First-principles data

Ti$_3$CO$_2$ [No. 71] by GGA-PBE -> mass per unit volume 5.16 g cm⁻³, ΔE vs. competing phases -17 meV atom⁻¹, cohesion energy 6.97 eV per atom, density of states at the Fermi energy 0.47 per eV per atom
LaCu$_3$SbS$_2$ [No. 40] by r²SCAN -> mean atomic volume 20.2 Å³/atom